Calculated properties

r2SCAN meta-GGA predicts that CuIr4O18Sr5 in P1, no. 1 has a net moment of 0.00 μB/atom.

r2SCAN meta-GGA gives FeMn3 in Pmmm, no. 47 a net moment of 1.39 μB/atom.